Crystal, Space group, Case, lab value, Method, Result
Ag3AsS4, I-42m, -, -, DFT-HSE06, theoretical Eg^dir 1.51 eV; theoretical SOC-corrected band gap 1.48 eV
C₇H₂₀Cl₃CoN₄O₅, Pc, -, -, r2SCAN+rVV10 shifted to the HSE06 gap, principal refractive index at 589 nm (axis nearly normal to the ab plane) 1.67; refractive index for 589 nm light polarised parallel to the b-axis 1.67; index of refraction at 589 nm along a principal axis tilted 3° from a 1.69
GaCu₃S₄, P-43m, -, -, DFT-r2SCAN, smallest eigenvalue of the plasma frequency tensor 3.64 eV; intermediate-to-maximum principal plasma frequency ratio 1; integrated solar absorptance A_sol of an optically flat surface 50 %; luminous transmittance in daylight (10 nm film) 90 %; −ε′/ε″ (633 nm) 0.00; reflectance R at λ = 633 nm 13 %
monoclinic RbTaO3, C2/m, "Ti on Ta's site, site 4h at 0 0.19 0.5, in the growth that favours it most", -, r2SCAN with HSE06 band edges, formation energy for EF in the middle of the band gap 0.23 eV
AlIn₇As₈, F-43m, "Ni substitutional on In, 4a (0, 0, 0)", -, DFT-HSE06, acceptor level (0/−) above Ev 0.24 eV; acceptor level (0/−) below Ec 0.45 eV
CrTi₈Sb₂, Immm, -, -, DFT-r2SCAN, Sb quadrupolar coupling magnitude 59.3 MHz; highest-frequency Sb NQR line 16.7 MHz
VBa₂O₄, P2₁/c, -, -, r2SCAN+U, Vzz(V) -4.74 ×10²¹ V/m²; electric field gradient asymmetry η at the vanadium nucleus 0.33; V quadrupolar coupling magnitude 5.96 MHz; highest-frequency V NQR line 1.26 MHz
La3Pt2Ge3, Cmcm, -, -, DFT-r2SCAN, stiffness matrix element C11 162 GPa; stiffness matrix element C12 60.6 GPa; stiffness matrix element C13 63.8 GPa; stiffness matrix element C22 129 GPa; stiffness matrix element C23 47.8 GPa; stiffness matrix element C33 125 GPa
GaCuRhSc, F-43m, -, -, DFT-r2SCAN, unscreened free-carrier plasma energy ħω_p 5.55 eV; lowest plasmon energy 14.18 eV; −ε′/ε″ (633 nm) 0.21; solar absorptance at zero transmittance 42 %; VLT (10 nm film) 40 %; average interband dielectric loss factor ε″ over the 800–2500 nm band 27
PtFe₃, I4/mmm, -, "PtFe3 (Cu3Au type, Pm-3m): saturation moment per atom = 2.24 μB (0 K, ordered state)", r2SCAN+SOC, net spin magnetization 2.06 T
CsVO₅Se, P2₁, -, -, r2SCAN+SOC, valence-band spin splitting 0.00 meV; spin-splitting energy ΔE (CB) 0.00 meV
YSI, R3m, F substitutional on S, -, the study of a defect in HSE06 (in r2SCAN+rVV10's lattice), EC − ED for F (HSE06) 0.55 eV; defect acceptor charge transition level (CTL) relative to EV from the HSE06 hybrid functional 3.76 eV; ionisation energy of the defect's deepest level with respect to the nearer band edge (HSE06) 0.55 eV